Calculated properties

When monoclinic W3MoTeSe7 in Pm (biaxially strained by +3% in the (001) plane, cell otherwise fixed) is calculated with r2SCAN meta-GGA, the calculated bandgap is 0.00 eV. We ran r2SCAN meta-GGA on triclinic NaIn(OH)4 in P1 (remark: without LO-TO splitting) and found that its top zone-centre optical mode is 3732 1/cm. We ran GGA-PBE on LaMgIr2Si in P4/nmm and found that its volumetric mass density is 9.73 g cm⁻³, its energy of cohesion is 5.66 eV/atom and its D(EF) is 0.64 per eV per atom. We ran r²SCAN+rVV10 on cubic CsRbPb2I6 in Fm-3m and found that its atomic volume is 49.2 Å3/atom.